Computed values

BaMn(CO3)2 [R-3] by r2SCAN+U => magnetization M 0.0 Bohr magnetons per atom
La₁₂Y₃Sc [P4/mmm, no. 123] by r2SCAN meta-GGA => magnetization M 0.0 Bohr magnetons per atom
C15 TaCo₂ [Fd-3m, no. 227] by r2SCAN+rVV10 => magnetization M 1.0 Bohr magnetons per atom
Ag2MgF5 [Pbcn] by r2SCAN meta-GGA => magnetization M 0.1 Bohr magnetons per atom
Ag3CrH6 [C2/m] by GAM => magnetization M 0.3 Bohr magnetons per atom
VPd₁₂Sn₃ [P4/mmm, no. 123] by r2SCAN meta-GGA => magnetization M 0.0 Bohr magnetons per atom
SiS₂ [P4₂/nmc, no. 137] by r2SCAN+rVV10 => magnetization M 0.0 Bohr magnetons per atom
K₂NaScAl₂V₈Si₁₄O₄₆ [P1, no. 1] by r2SCAN+U+rVV10 (remark: the magnetic order is undecided) => magnetization M 0.1 Bohr magnetons per atom